crystal & symmetry & method & result \\
\hline
Cr3NAs & I4/mcm & r2SCAN+rVV10 & unit-cell volume 226.0 Å³; number of formula units Z 4 \\
CsK3Au2As2 & Pm & DFT (r2SCAN) & unit cell volume (8 atoms) 253.4 Å³; volume per atom 31.68 Å³ \\
LiTaF6 & Fm-3m & hybrid DFT (HSE06) & unit cell volume (32 atoms) 490.1 Å³; volume per atom 15.32 Å³ \\
Hf3Ru2Ir & P4/mmm & PET-OMat-S (machine-learned potential) & volume of the conventional unit cell 103.4 Å³; number of formula units Z 1 \\
defect chalcopyrite CdIn2Se4 & I-4 & PET-OMAD-S (machine-learned potential) & cell volume V (Z = 2) 394.9 Å³; volume per atom 28.21 Å³ \\
V2IrCu & P4/mmm & DFT-PBEsol & unit cell volume (4 atoms) 51.94 Å³; volume per atom 12.98 Å³ \\
orthorhombic ZnSiN2 & Pna21 & HSE06+D3 & cell volume V 161.0 Å³; number of atoms in the cell 16; volume per atom 10.06 Å³ \\
Ti3Pd3Ge2Si & P-62m & DFT (r2SCAN) & unit cell volume (9 atoms) 137.0 Å³; volume per atom 15.22 Å³ \\